Computed values

formula & space group & functional & unit cell volume [Å³] & number of atoms in the cell & volume per atom [Å³] \\
\hline
TmFeSb$_{3}$ & Pbcm & PBE & 449.4 & 20 & 22.47 \\